First-principles data

## WVSr2O6 (space group Fm-3m)
r2SCAN+U results
absolute value of the spin moment μS at the V site (SOC included): 1.86 Bohr magnetons

## BeGdRbTe3 (space group Cmcm)
r2SCAN+rVV10 results
absolute value of the spin moment μS at the Gd site (SOC included): 6.99 Bohr magnetons

## FeNi2BiO6 (space group R3)
r2SCAN+U results
absolute value of the spin moment μS at the Ni site (SOC included): 1.66 Bohr magnetons
absolute value of the spin moment μS at the Fe site (SOC included): 3.96 Bohr magnetons
total spin moment (SOC included): 5.00 μB per formula unit

## K2PbNiN6O12 (space group Fm-3)
r2SCAN+U results
absolute value of the spin moment μS at the Ni site (SOC included): 1.58 Bohr magnetons
total spin moment (SOC included): 2.00 μB per formula unit

## Na2AlUS5 (space group Cmc21)
DFT (r2SCAN) results
absolute value of the spin moment μS at the U site (SOC included): 1.04 Bohr magnetons

## NiCoHfSi2 (space group I-4m2)
DFT (r2SCAN) results
absolute value of the spin moment μS at the Co site (SOC included): 0.92 Bohr magnetons
absolute value of the spin moment μS at the Ni site (SOC included): 0.28 Bohr magnetons

## PuLaTl2Se4 (space group P2/m)
r2SCAN+rVV10 results
absolute value of the spin moment μS at the Pu site (SOC included): 4.67 Bohr magnetons

## ZnPt6Ni2 (space group P4_2/mnm)
DFT (r2SCAN) results
absolute value of the spin moment μS at the Ni site (SOC included): 0.91 Bohr magnetons
absolute value of the spin moment μS at the Pt site (SOC included): 0.15 Bohr magnetons
total spin moment (SOC included): 2.52 μB per formula unit

## WFeMg2O6 (space group P1)
r2SCAN+U results
absolute value of the spin moment μS at the Fe site (SOC included): 3.36 Bohr magnetons

## PuAgTlS3 (space group Cmcm)
DFT (r2SCAN) results
absolute value of the spin moment μS at the Pu site (SOC included): 3.90 Bohr magnetons
total spin moment (SOC included): 3.86 μB per formula unit

## PuRb2Br4F2 (space group C2/m)
r2SCAN+rVV10 results
absolute value of the spin moment μS at the Pu site (SOC included): 3.28 Bohr magnetons
total spin moment (SOC included): 3.85 μB per formula unit

## TiInCuTe3 (space group Cmcm)
r2SCAN+rVV10 results
absolute value of the spin moment μS at the Ti site (SOC included): 0.23 Bohr magnetons

## PbVO2H2F3 (space group P-1)
r2SCAN+U+rVV10 results
absolute value of the spin moment μS at the V site (SOC included): 1.51 Bohr magnetons

## NaBiCoCl6 (space group P-31c)
r2SCAN+U+rVV10 results
absolute value of the spin moment μS at the Co site (SOC included): 2.68 Bohr magnetons

## Cs2CmF6 (space group P-3m1)
DFT (r2SCAN) results
magnitude of the Cm spin magnetic moment with spin-orbit coupling: 5.26 Bohr magnetons
total spin moment (SOC included): 5.80 μB per formula unit

## HfU2Tl2Se6 (space group C2/m)
r2SCAN+rVV10 results
absolute value of the spin moment μS at the U site (SOC included): 2.41 Bohr magnetons
total spin moment (SOC included): 5.76 μB per formula unit